First-principles data

Ag3Ti2F14 in #2 by r2SCAN+U → cell volume (19 atoms) 345.8 Å³
LiSr2Mg2GaN4 in #12 by DFT (r2SCAN) → unit cell volume (Z = 4) 545.6 Å³, volume per atom 13.64 Å³
TaOS in Cmmm by MACE-MPA-0 (machine-learned potential) → unit-cell volume (12 atoms) 185.8 Å³, volume per atom 15.49 Å³
Si6GeCSn4 in #5 by DFT-PBEsol → unit cell volume 539.4 Å³, number of atoms in the cell 24
NbGe2 in #70 by r2SCAN+rVV10 → volume of the conventional unit cell 387.8 Å³, number of formula units Z 8
In2ZrH6 in #164 by r2SCAN+rVV10 → unit-cell volume (9 atoms) 93.95 Å³
Ca4Sn2Te7Se in #6 by hybrid DFT (HSE06) → unit cell volume (14 atoms) 448.0 Å³
LaSb2O4I in #123 by DFT-PBEsol → conventional cell volume 143.1 Å³, number of atoms in the cell 8
NbOBr3 in #113 by r2SCAN+rVV10 → conventional cell volume 520.4 Å³, number of atoms in the cell 20, volume per atom 26.02 Å³
Pb4PtIr3O14 in #166 by DFT (r2SCAN) → volume of the conventional unit cell (hexagonal axes, Z = 3) 817.7 Å³
rock-salt ZnTe by DFT-PBEsol → cell volume V 179.5 Å³, number of atoms in the cell 8, volume per atom 22.44 Å³
PbC3O8 in #71 by DFT-PBEsol → volume of the conventional unit cell (Z = 2) 264.2 Å³
Zn3PdAg in #15 by DFT (r2SCAN) → volume of the unit cell (Z = 4) 293.9 Å³
KBO2 in #167 by r2SCANh → volume of the unit cell (hexagonal axes, Z = 18) 1017 Å³
W2SSe3 in #156 by GFN1-xTB (tight binding) → cell volume 109.9 Å³, number of atoms in the cell 6, volume per atom 18.32 Å³
Sc2ZrSe4 in #65 by PET-OMat-S (machine-learned potential) → unit cell volume 318.4 Å³, number of formula units Z 2